According to PBEsol, Cu2MnGeS4 (I-42m) (remark: other calculations of this phase find no net moment) has a magnetic moment of 4.92 μB per formula unit.

According to r2SCAN, Co8H (P-3m1) has a magnetic moment of 13.97 μB per formula unit.

At the PBEsol level, PtNi2 (Cmcm) shows a magnetic moment of 1.72 μB per formula unit.

At the r2SCAN level, NaSc5Ti2VN9 (P3m1) shows a magnetic moment of 0.00 μB per formula unit.

At the r2SCAN level, Nd2Zr3N3 (P3m1) (remark: 4f moments left out; the magnetic order is undecided) shows a magnetic moment of 0.43 μB per formula unit.

At the PBEsol level, Ca3V2O7 (I4/mmm) shows a magnetic moment of 0.14 μB per formula unit.

At the r2SCAN+rVV10 level, Na4Li7CuP4 (P-43m) shows a magnetic moment of 0.00 μB per formula unit.

According to PBEsol, Fe3CoPt2 (P4/mmm) has a magnetic moment of 10.83 μB per formula unit.